Calculated properties

crystal	space group	method	remark	result
tetragonal Cs3CdI4Cl	I4/mcm	r2SCAN+rVV10	-	total magnetic moment per formula unit 0.00 μB
orthorhombic Ba4Mn3O10	Cmce	r2SCAN+U	-	net moment 0.00 μB/formula unit
PtNiPb2O6	R3	mTASK	another spin order may be lower	net magnetic moment 2.00 μB/formula unit
tetragonal Sc3CoAu2	P4/mmm	r²SCAN	other calculations of this phase find no net moment	net moment per formula unit 0.53 μB